DFT results

- YCu2Si2 (I4/mmm): r2SCAN meta-GGA lowest ω_opt(Γ) (< 0 if imaginary) 123.0 cm-1, isotropically averaged linear thermal expansion coefficient (TEC) at 300 K 11.25 10⁻⁶/K, Grüneisen coefficient at a temperature of 300 K 1.749, molar heat capacity at constant pressure and 300 K 114.90 J/(mol K), entropy at 298.15 K 140.55 J/(mol K)
- Ba2RhTaO6 (Fm-3m): r2SCAN meta-GGA lowest ω_opt(Γ) (< 0 if imaginary) 125.1 cm-1, isotropically averaged linear thermal expansion coefficient (TEC) at 300 K 7.163 10⁻⁶/K, Grüneisen coefficient at a temperature of 300 K 1.535, molar heat capacity at constant pressure and 300 K 202.3 J/(mol K), entropy at 298.15 K 220.8 J/(mol K)
- Sc2RuIr (P4/mmm): r2SCAN meta-GGA lowest ω_opt(Γ) (< 0 if imaginary) 133.7 cm-1, isotropically averaged linear thermal expansion coefficient (TEC) at 300 K 7.976 10⁻⁶/K, CTE perpendicular to c at 300 K 7.806 10⁻⁶/K, linear expansion coefficient α∥c at 300 K 8.314 10⁻⁶/K, Grüneisen coefficient at a temperature of 300 K 1.684, molar heat capacity at constant pressure and 300 K 95.08 J/(mol K)
- InAlO3 (R3c): DFT (PBEsol) lowest ω_opt(Γ) (< 0 if imaginary) 145.0 cm-1, average high-frequency dielectric constant 4.213, isotropically averaged linear thermal expansion coefficient (TEC) at 300 K 5.633 10⁻⁶/K, Grüneisen coefficient at a temperature of 300 K 0.994, molar heat capacity at constant pressure and 300 K 92.05 J/(mol K), entropy at 298.15 K 80.10 J/(mol K)